Computed values

Within r2SCAN + SOC, Ba4TeSe3 (No. 47) is found to have a undoped conductivity over relaxation time (900 K) of 4.2e-05 ×10¹⁸ per Ω m s.